First-principles data

According to SevenNet-l3i5 (machine-learned potential), TiFePd3Ni3 (space group P-4m2, #115) has a volume of the unit cell of 105.9 Å³ and a number of formula units Z of 1.
At the PET-OMat-S (machine-learned potential) level, Fe2Co (space group Fmmm) shows a volume of the unit cell (12 atoms) of 137.6 Å³.
According to PET-OMat-S (machine-learned potential), HgCdSSe (space group P63mc, #186) has a unit cell volume of 227.5 Å³, a number of formula units Z of 2 and a volume per atom of 28.44 Å³.
According to r²SCAN, Li2AuGe (space group F-43m, #216) has a unit-cell volume of 235.5 Å³ and a number of atoms in the cell of 16.
According to rev-vdW-DF2, arsenolamprite (arsenic) has a cell volume of 183.8 Å³ and a number of atoms in the cell of 8.
According to PBEsol, In2BiTe3 (space group P-3m1, #164) has a unit cell volume of 184.4 Å³ and a number of atoms in the cell of 6.
According to r²SCAN, Sc2Mo (space group P4/nmm) has a conventional cell volume (6 atoms) of 128.3 Å³.
According to r²SCAN, ScAg2Sb (space group P4/mmm, #123) has a volume of the conventional unit cell (4 atoms) of 81.04 Å³ and a volume per atom of 20.26 Å³.
According to PBEsol, Ca2MgNP (space group P4/mmm, #123) has a unit cell volume (Z = 1) of 91.37 Å³.
According to r²SCAN, Li7SbSe2 (space group I4/mmm, #139) has a unit-cell volume of 357.8 Å³ and a number of atoms in the cell of 20.
According to r²SCAN, Ca2YPt (space group P21/c, #14) has a conventional cell volume (Z = 4) of 495.0 Å³ and a volume per atom of 30.94 Å³.
According to HSE06, In3AlAs3Sb (space group Pmm2, #25) has a unit cell volume of 227.2 Å³ and a number of formula units Z of 1.
At the r²SCAN level, Sc5Sb2As2S (space group Imm2, #44) shows a unit cell volume (Z = 2) of 441.0 Å³.
At the PBEsol level, Y3Rh2Au3 (space group P-62m) shows a unit cell volume (8 atoms) of 160.7 Å³.
At the vdW-DF-cx level, SnMgS2 (space group P4mm) shows a unit-cell volume of 95.68 Å³, a number of atoms in the cell of 4 and a volume per atom of 23.92 Å³.
At the SCAN level, ZrSeS (space group P3m1, #156) shows a unit cell volume (Z = 1) of 75.06 Å³.